According to a hydrogen-like model (on r2SCAN+rVV10's band mass), Cl on S's site in As2Te2S (space group R-3m) (remark: a hydrogen-like estimate) has a depth of the defect donor level from the conduction band edge (HSE06 hybrid functional) of 0.00 eV and a deepest defect level from the nearest band edge (HSE06) of 0.00 eV.